Crystal & Space group & Case & experiment & Functional & Remark & Result \\
\hline
Y2Fe2Ge2C & C2/m & - & - & r²SCAN & metallic, and in good metals electrons carry most of the heat & B/G 1.80; compressional wave velocity 5.33 km s⁻¹; shear wave velocity 3.01 km s⁻¹; Debye sound velocity v$_D$ 3.35 km s⁻¹; θ$_D$ 391 K; minimum lattice thermal conductivity 0.97 W m-1 K-1 \\
crystalline Hf$_3$TaC$_4$ electrode on amorphous ZrO$_2$ & - & - & - & r²SCAN & a learned potential made the glass; this method failed its lab check & effective gate work function φ$_m$,eff 3.892 eV \\
rhombohedral YCrO$_3$ (yttrium chromium oxide) & R-3c, #167 & - & YCrO3 (Pnma): density 5780 kg/m³ & r2SCAN+U & - & E above hull 60 meV atom⁻¹; ρ 5.74 g cm⁻³ \\
monoclinic Zn$_4$Se$_2$STe & Pm, #6 & - & - & r2SCAN+rVV10 & - & effective mass of electrons 0.31 m_e \\
SrTiN$_2$ (001) (P4/nmm)/AlInAs$_2$ (001) (P-4m2) [zincblende (100)] heterojunction & - & - & - & r2SCAN+rVV10 with HSE06 band edges & - & valence band offset (film relative to the substrate) 0.67 eV; conduction band offset (film relative to the substrate) 1.19 eV \\
tetragonal Ti$_2$VSb (titanium vanadium antimonide) & P4$_2$/mmc, #131 & - & - & r²SCAN & - & maximum local spin magnetic moment μ$_{spin}$ within a sphere 1.79 Bohr magnetons \\
V12ZnGe3 & Pmmm & - & - & r²SCAN & - & vanadium 3d occupation number per atom 4.0; mean energy of the filled vanadium 3d states measured from the Fermi level -1.55 eV; zinc 3d occupation number per atom 9.9; mean energy of the filled zinc 3d states measured from the Fermi level -7.27 eV; germanium 4s occupation number per atom 1.3; mean energy of the filled germanium 4s states measured from the Fermi level -9.68 eV \\
rhombohedral Rb$_3$Pa$_3$HfSe$_8$ (rubidium protactinium hafnium selenide) & R-3m, #166 & - & - & r2SCAN+rVV10 & - & Bader volume averaged over Rb sites 28.2 Å³; Bader volume averaged over Pa sites 22.6 Å³; Bader volume averaged over Hf sites 14.1 Å³; Bader volume averaged over Se sites 35.8 Å³ \\
tetragonal Cd$_2$SnS$_4$ (cadmium tin sulfide) & I-42m, #121 & - & - & LDA & - & average volume per atom 24.3 Å³/atom \\
Hf5NbZn4 & P4/mmm & - & - & r²SCAN & - & PDOS(E$_F$) of hafnium 5d orbitals per eV per atom of Hf 0.79; PDOS(E$_F$) of niobium 4d orbitals per eV per atom of Nb 1.67; PDOS(E$_F$) of zinc 3d orbitals per eV per atom of Zn 0.013 \\
orthorhombic YCuS$_2$ (yttrium copper sulfide) & Pnma, #62 & - & - & HSE06 & - & ε$_∞$ 6.29; refractive index n 2.51; refractive index anisotropy (Δn) 0.128; reflectivity below the band gap 0.185; electronic polarisability 12.6 Å³ per formula unit \\
tetragonal Nb-V-Rh compound Nb$_2$VRh & P4/mmm, #123 & (001)-plane biaxial strain: +4.5% & - & HSE06 & - & average volume per atom 16.3 Å³/atom \\
triclinic Na$_2$SiO$_2$(OH)$_2$·4H$_2$O & P-1, #2 & - & - & r2SCAN+rVV10 & - & H–O nearest-neighbor distance 0.98 angstrom; Si–O nearest-neighbor distance 1.61 angstrom; Na–O nearest-neighbor distance 2.29 angstrom \\
tetragonal Sc$_2$BC$_2$ & I4/mmm, #139 & - & - & r2SCAN with the coupling to phonons & - & r2SCAN Sommerfeld coefficient 5.24 mJ/(mol K²) \\
Pt2GeSi & Fm-3m & - & - & MS2 & - & average DOS within approximately ±0.2 eV of the Fermi level 0.358 states/eV per atom; mean Fermi velocity ⟨v$_F$⟩ 9.293 10⁵ m/s \\
(100)-oriented orthorhombic Y-Ir-Pt-In compound Y$_2$IrPtIn$_4$ surface & Amm2, #38 & terminated by a half-occupied layer of In over In and YIr and, on the other side, terminated by a half-occupied layer of In over YPt & - & r²SCAN & - & average surface energy 1.31 J/m2; mean surface stress (f$_{xx}$ + f$_{yy}$)/2 (tension positive) 2.1 N/m \\